Q: What does PET-OMat-S (machine-learned potential) give for TiNi₂Si in P6₃/mmc, #194?
A: The volume of the unit cell (Z = 2) is 100.5 Å³ and the volume per atom is 12.57 Å³.